Simulation summary

Formula, Space group, Functional, Result
MgAl₂Se₂S₂, R3̄m, r²SCAN, volume of the conventional unit cell (hexagonal axes) 473.1 Å³; number of atoms in the cell 21
Nb₂CSi, P6̄m2, GGA-PBEsol, volume of the conventional unit cell (Z = 1) 54.42 Å³